Calculated properties

crystal  space group  system  functional  remark  result
Ni2RhCu  P4/mmm  -  DFT-r2SCAN  -  g(EF) 0.62 per eV per atom
Zr3AgZn2  P4/mmm  biaxial ε∥ = +1.6%, (001) plane  DFT-r2SCAN  -  frequency of the lowest Γ-point optical mode (negative values denote imaginary frequencies) 82.27 cm^-1
Li4TiOsO6  C2  -  DFT-r2SCAN  -  hole mass mh at 6 degrees from [101] 2.6 m0; hole effective mass along b 5.4 m0; hole mass mh at 5 degrees from [10−1] 28 m0
Sc4Zr3O12  P1  holes  r²SCAN with spin–orbit coupling  The holes are so heavy that they may hop rather than move in bands, which the calculation assumes  maximum power factor divided by relaxation time at room temperature 8.4 ×10¹⁰ W/(m K² s); maximum power factor divided by relaxation time at 600 K 9.9 ×10¹⁰ W/(m K² s); maximum power factor divided by relaxation time at 900 K 10 ×10¹⁰ W/(m K² s)
PdCuAl2  P4/mmm  neutral Cu-on-Pd antisite, 32-atom cell  DFT-r2SCAN  -  near-Fermi-level density of states (DOS, window half-width ≈ 0.4 eV) 0.198 states/eV per atom
Ba2MnSe3  Pnma  -  r²SCAN+rVV10  -  elastic constant C11 61.8 GPa; elastic constant C12 32.3 GPa; elastic constant C13 27.1 GPa; elastic constant C22 76.0 GPa; elastic constant C23 25.0 GPa; elastic constant C33 73.3 GPa
Ga7P5Sb2  R3m  -  DFT-PBEsol  -  frequency of the lowest Γ-point optical mode (negative values denote imaginary frequencies) 31.03 cm^-1
AgAu5Zn8  I-4  -  DFT-r2SCAN  -  unscreened plasma energy of the conduction electrons 5.63 eV; lowest of the three principal unscreened plasma energies 5.23 eV; lowest plasmon energy 11.96 eV; plasmonic figure of merit −ε′/ε″ at 633 nm 0.87; solar absorptivity of the opaque material 22 %; fraction of daylight transmitted by a 10-nm-thick film 17 %
CsZn4P3  P4/mmm  -  r²SCAN shifted to the HSE06 gap  -  no(589 nm) 3.32; index of refraction for c-polarized light (589 nm) 3.18
LiVF6  R-3  -  DFT-r2SCAN  -  shear elastic modulus 20 GPa; Young's modulus E 42 GPa
La2Cu3ZnSn4  P-4m2  -  DFT-r2SCAN  -  Fermi-level DOS including spin-orbit effects 0.28 per eV per atom
Li4YAs2(0001) surface  R-3m  -  DFT-PBEsol  -  surface formation energy 0.6 J m-2
ordered Cd0.25Zn0.75Se0.25S0.75  Amm2  -  rMGGAC  -  hole effective mass mh* harmonically averaged over directions 0.486 m0
BaLa2In2S7  Pbam  -  HSEsol  -  theoretical smallest direct gap 2.08 eV
Er(OH)2Cl  P21/m  conduction-band electrons  r²SCAN with spin–orbit coupling  -  Seebeck coefficient S at T = 600 K and doping concentration 1e+18 cm⁻³ -595 uV/K; Seebeck coefficient S at T = 600 K and doping concentration 1e+19 cm⁻³ -397 uV/K; Seebeck coefficient S at T = 600 K and doping concentration 1e+20 cm⁻³ -209 uV/K; Seebeck coefficient S at T = 600 K and doping concentration 1e+21 cm⁻³ -75 uV/K
Nb2P4O15  P21  Cl on O's site, site 2a at 0.16 0.21 0.32  r²SCAN with HSE06 band edges  further charges may be stable  luminescence band width at room temperature for capture of a hole by the defect with charge 0 0.74 eV